Computed values

Q: What does r²SCAN give for Au3Ge4PdY2 (space group P-4m2, tetragonal)?
A: The unit cell volume (Z = 1) is 195.5 Å³.

Task: estimate the r2SCAN+D3(BJ) result for Pt2Se8SnTa (space group P2/m, monoclinic).
Answer: volume of the unit cell (Z = 1) 277.6 Å³